compound	space group	case	theory	result
orthorhombic Ga5As4Sb	Imm2	-	r2SCAN meta-GGA	lowest optical phonon at the zone centre (negative if imaginary) 57.74 cm⁻¹
rhombohedral CdZnSSe	R3m	-	DFT (PBEsol)	lowest optical phonon at the zone centre (negative if imaginary) 28.73 cm⁻¹
CoGaGe	F-43m	-	HISS	lowest optical phonon at the zone centre (negative if imaginary) 186.4 cm⁻¹
rhombohedral Pb2Cd2S3Se	R-3m	-	DFT (PBEsol)	lowest optical phonon at the zone centre (negative if imaginary) 44.66 cm⁻¹
trigonal KYTe2	P-3m1	-	r2SCAN meta-GGA	lowest optical phonon at the zone centre (negative if imaginary) 82.91 cm⁻¹; mean lattice thermal conductivity at 300 K 3.000 W/(m K); lattice thermal conductivity across the c axis at 300 K 3.636 W/(m K); lattice thermal conductivity along the c axis at 300 K 1.728 W/(m K); mean lattice thermal conductivity at 300 K with a single isotope of each element 3.055 W/(m K)
monoclinic LiMgCl2Br	P2_1/m	-	PET-OMat-S (machine-learned potential)	lowest optical phonon at the zone centre (negative if imaginary) 45.37 cm⁻¹
tetragonal Lu2WMo	P4mm	-	PET-OMat-S (machine-learned potential)	lowest optical phonon at the zone centre (negative if imaginary) 55.93 cm⁻¹
Hf3MoSi2	Cmmm	-	DFT (PBEsol)	lowest optical phonon at the zone centre (negative if imaginary) 101.3 cm⁻¹
orthorhombic RhPt2Zn	Cmmm	ε_biax = -3% in the (001) plane	PET-OMat-S (machine-learned potential)	lowest optical phonon at the zone centre (negative if imaginary) 67.62 cm⁻¹
trigonal KGeP	P3m1	-	PET-MAD-S 1.6+D3(BJ) (machine-learned potential)	lowest optical phonon at the zone centre (negative if imaginary) 112.9 cm⁻¹; mean lattice thermal conductivity at 300 K 8.845 W/(m K); lattice thermal conductivity across the c axis at 300 K 9.866 W/(m K); lattice thermal conductivity along the c axis at 300 K 6.804 W/(m K); mean lattice thermal conductivity at 300 K with a single isotope of each element 9.319 W/(m K)
tetragonal In5P4As	I-4m2	-	r2SCAN meta-GGA	lowest optical phonon at the zone centre (negative if imaginary) 49.46 cm⁻¹; mean lattice thermal conductivity at 300 K 35.37 W/(m K); lattice thermal conductivity across the c axis at 300 K 39.10 W/(m K); mean lattice thermal conductivity at 300 K with a single isotope of each element 35.51 W/(m K)
chalcopyrite-type zinc tin antimonide	-	ε_biax = +1.2% in the (001) plane	optPBE-vdW	lowest optical phonon at the zone centre (negative if imaginary) 40.16 cm⁻¹
cubic NbVTa2	Fm-3m	-	MACE-MPA-0 (machine-learned potential)	lowest optical phonon at the zone centre (negative if imaginary) 110.2 cm⁻¹
tetragonal Ba2Ag2SeTeH2	P4mm	lattice parameters set to Ba2Ag2SeTeF2 values	HSE06 hybrid DFT	lowest optical phonon at the zone centre (negative if imaginary) 47.84 cm⁻¹
cubic V6PtIn	Pm-3	-	DFT (PBEsol)	lowest optical phonon at the zone centre (negative if imaginary) 115.5 cm⁻¹
monoclinic Ba2Sn3O8	C2/m	-	HISS	lowest optical phonon at the zone centre (negative if imaginary) 99.42 cm⁻¹
orthorhombic CaHN	Pnma	-	DFT (PBEsol)	lowest optical phonon at the zone centre (negative if imaginary) 139.6 cm⁻¹; mean electronic relative permittivity 4.886; long-wavelength refractive index (mean over directions) 2.211
orthorhombic InCuHfSe3	Cmcm	-	PET-OMat-S (machine-learned potential)	lowest optical phonon at the zone centre (negative if imaginary) 29.02 cm⁻¹
rhombohedral Mg2Hg2ZnS5	R3m	-	PET-MAD-S 1.6 (machine-learned potential)	lowest optical phonon at the zone centre (negative if imaginary) 21.71 cm⁻¹
trigonal SnSi6C	P3m1	-	GFN1-xTB (tight binding)	lowest optical phonon at the zone centre (negative if imaginary) -37.68 cm⁻¹
orthorhombic CsRbAu2O4	Amm2	-	optPBE-vdW	lowest optical phonon at the zone centre (negative if imaginary) 53.14 cm⁻¹
tetragonal CsRb2Au3	P4/mmm	-	PET-OMat-S (machine-learned potential)	lowest optical phonon at the zone centre (negative if imaginary) 25.40 cm⁻¹
tetragonal MgGa2SiSb4	I-42m	-	PET-OMat-S+D3(BJ) (machine-learned potential)	lowest optical phonon at the zone centre (negative if imaginary) 50.47 cm⁻¹
triclinic rubidium tribromide	P-1	lattice parameters set to KBr3 values	PET-OMAD-S (machine-learned potential)	lowest optical phonon at the zone centre (negative if imaginary) 16.66 cm⁻¹